Computed values

We ran HSEsol on ZrCoP in F-43m, #216 and found that its theoretical lowest direct bandgap is 2.895 eV. When a sheet of SnCdSe2 (+0.75% uniaxial strain along a shortest lattice vector) is calculated with PBE, the theoretical lowest direct bandgap is 1.628 eV. When HfTiO4 in P-421m is calculated with r2SCAN, the theoretical lowest direct bandgap is 2.807 eV. We ran HSE06@PBE on a 2D slab of WTe<sub>2</sub> (tungsten ditelluride) (uniaxial Δa/a<sub>0</sub> = -3%, with a the shortest lattice vector) (remark: doubtful: the step to a band edge, which was taken from another method's bands, may not hold here) and found that its theoretical lowest direct bandgap is 1.943 eV.